Computed values

Formula, Symmetry, System, Method, Remark, Result, observed
Ba2Pd4InGe, P-3m1, -, DFT (r2SCAN), -, Vzz(Ba) -14.8 ×10²¹ V/m²; Ba quadrupolar asymmetry parameter ηQ 0.00; Ba NQCC (absolute value) 84.6 MHz; position of the highest-frequency peak in the barium NQR spectrum 42.3 MHz; Vzz(In) 16.5 ×10²¹ V/m²; In quadrupolar asymmetry parameter ηQ 0.00, -
Pt2AlCrO8, Immm, at 300 K, DFT (r2SCAN), "metallic, and in good metals electrons carry most of the heat; the lattice part leaves out scattering by electrons, so may be too high", intragrain lattice thermal conductivity along a for a grain size of 100 nm 36 W/(m K); phonon thermal conductivity in the b direction inside one 100 nm grain 18 W/(m K); lattice thermal conductivity κL of an individual 100 nm crystallite along the c axis 13 W/(m K), -
Mn3Fe2O8, Pmn21, -, r2SCAN+U shifted to the HSE06 gap, -, calculated absorption edge offset above Eg 0.17 eV; threshold energy for direct absorption of 10 per micrometer 0.68 eV; α_dir(589 nm) 16 per μm; theoretical maximum power conversion efficiency of a 0.5 μm thick solar cell from direct absorption 11.1 %, -
LaIr2Si, I41/amd, -, DFT (r2SCAN), -, heat of formation -1.07 eV/atom, -
Cs2NaYbI6, Fm-3m, -, hybrid DFT (HSE06), -, calculated band gap 1.40 eV, -
Sn4Zn4Te5Se3, Cmm2, -, rev-vdW-DF2, -, mass per unit volume 5.644 g/cc; average nearest-neighbor distance ⟨dNN⟩ 2.739 angstrom; unit-cell edge length a 8.676 angstrom; lattice parameter b 8.783 angstrom; c-axis length 12.44 angstrom; average bond length from Se to its 4 closest atoms 2.839 angstrom, -
tetrasodium orthosilicate, P-1, at 300 K, DFT (r2SCAN), -, lattice thermal conductivity along the a axis 3.0 W/(m K); phonon thermal conductivity along b 2.8 W/(m K); κ_lat (c axis) 2.9 W/(m K), -
HfRhBi, F-43m, -, DFT (PBEsol), -, bulk modulus 140 GPa, -
ordered Cd0.5Zn0.5Se, I-42d, Se_i, r2SCAN+rVV10 with HSE06 band edges, -, (2+/+) charge transition level above the VBM 0.15 eV; (2+/+) charge transition level below the CBM 1.75 eV; (+/0) charge transition level above the VBM 0.37 eV; (+/0) charge transition level below the CBM 1.53 eV, -
Na4P4O12·4H2O, P-1, -, DFT (r2SCAN), -, E_above_hull 31 meV per atom; atomization energy per atom 4.45 eV/atom; mass per unit volume 2.18 g/cc, NaH2PO4 (P21/c): density 2.36 g/cm³
PbPrO2Cl, P21/m, -, DFT (r2SCAN), -, O 2p orbital occupancy per atom 4.9; mean energy of the filled oxygen 2p states measured from the valence band edge -2.00 eV; Cl 3p orbital occupancy per atom 5.5; mean energy of the filled chlorine 3p states measured from the valence band edge -2.94 eV, -
Pt3Sb2S2, I213, -, DFT (r2SCAN), -, Vzz(Sb) 15.5 ×10²¹ V/m²; Sb quadrupolar asymmetry parameter ηQ 0.00; Sb NQCC (absolute value) 203 MHz; position of the highest-frequency peak in the antimony NQR spectrum 61.0 MHz; Vzz(S) -3.29 ×10²¹ V/m²; S quadrupolar asymmetry parameter ηQ 0.00, -
C22H18Cl2N2Pd, P-1, -, r2SCAN+rVV10, -, electron effective mass mn* (density of states) 10 mₑ; conduction band effective density of states Nc at 300 K 8e+20 cm^-3; energy separation to the next conduction band 0.18 eV; hole effective mass 36 mₑ; DOS effective mass m*_DOS (holes) 13 mₑ; valence band effective density of states Nv at 300 K 1.1e+21 cm^-3, -
InGa2As3, Cc, V_In, r2SCAN+rVV10 with HSE06 band edges, -, zero-phonon transition energy for hole capture by the q = 0 defect 0.70 eV; relaxation energy for hole capture in charge state 0 0.28 eV; average phonon energy for hole capture in charge state 0 14 meV; lower-bound Huang-Rhys factor for capture of a hole by the defect with charge 0 19.9; classical nonradiative hole-trapping barrier (defect charge 0 before capture) 0.16 eV; photoluminescence peak energy for radiative recombination of a valence-band hole with the defect in charge state 0 0.42 eV, -
ErZnSn2, P4/nmm, -, DFT (r2SCAN), -, L* 80; color coordinate a* -1; b* value -3; C*ab 3, -
Cs3Tb2DyTe6, C2/m, -, r2SCAN+rVV10, -, minimum dysprosium–tellurium bond distance d_min 3.10 angstrom; minimum terbium–tellurium bond distance d_min 3.11 angstrom; minimum cesium–tellurium bond distance d_min 3.77 angstrom, -
lithium scandium tetrafluoride, I41/a, -, hybrid DFT (HSE06), -, ε_inf 2.32; optical index n 1.52; Δn 0.024; normal-incidence reflectivity from ε∞ 0.043; αe 4.52 Å³ per formula unit, -
SnS2O6F2, P21/c, -, hybrid DFT (HSE06), -, ε_inf 2.68; optical index n 1.64; Δn 0.058; normal-incidence reflectivity from ε∞ 0.058; αe 13.3 Å³ per formula unit, -
chalcopyrite silver thiogallate, I-42d, -, DFT (r2SCAN), -, dν/dP of the highest-wavenumber mode 7.9 cm-1/GPa; −d ln ω_max/d ln V 1.51; minimum Grüneisen coefficient of vibrational modes with wavenumbers of at least 50 cm-1 0.47; bulk modulus (K) 68 GPa, bulk modulus 60 GPa (chalcopyrite)
gold monosulfide, C2/m, -, HSE06+D3(BJ), -, calculated band gap 1.00 eV, -
Pb3(BO3)2, C2/m, (001) surface, r2SCAN+rVV10, -, surface IP 5.40 eV, -
VNi4Zn3, P4/mmm, -, DFT (r2SCAN), -, electronic DOS at the Fermi energy 0.52 per eV per atom, -
TiSi3O8, Cmmm, -, G0W0+BSE, -, binding energy Eb of the lowest-energy direct exciton 0.741 eV; 589 nm refractive index with excitonic contributions included 1.992, -
KAsTe2, R3m, -, DFT (LDA), -, "calculated direct gap Eg,dir 1.071 eV", -